First-principles data

Q: What does r2SCAN give for Zr0.6B0.26Ta0.14 metallic glass (remark: a learned potential made the glass; this method failed its lab check)?
A: The total thermal conductivity at 300 K is 4.56 W/m·K, the electronic part of the thermal conductivity (κ_el) at 300 K is 4.08 W/m·K and the vibrational thermal conductivity at 300 K is 0.48 W/m·K.

Q: What does r2SCAN give for Ni0.65Ta0.3B0.05 metallic glass (remark: a learned potential made the glass; some cells are partly ordered; this method failed its lab check)?
A: The total thermal conductivity at 300 K is 5.05 W/m·K, the electronic part of the thermal conductivity (κ_el) at 300 K is 4.45 W/m·K and the vibrational thermal conductivity at 300 K is 0.60 W/m·K.

Q: What does r2SCAN give for Ni0.55Ir0.18P0.18Ta0.09 metallic glass (remark: a learned potential made the glass; this method failed its lab check)?
A: The total thermal conductivity at 300 K is 5.00 W/m·K, the electronic part of the thermal conductivity (κ_el) at 300 K is 4.45 W/m·K and the vibrational thermal conductivity at 300 K is 0.55 W/m·K.